Computed values

We ran r²SCAN+rVV10 on a C₆H₈Cl₂O₄Pb₂(010) slab (P2₁/c) (terminated by Cl over Pb, from the bulk band edges) and found that its surface electron affinity χ is 3.24 eV.
When a 2D sheet of In₂S₂Se (R3̄m) (2 layers) is calculated with HSEsol (remark: doubtful: the cells may differ in a second way, such as a distortion that only some of them made, so their differences needn't come from the stated change), the surface electron affinity χ is 5.25 eV.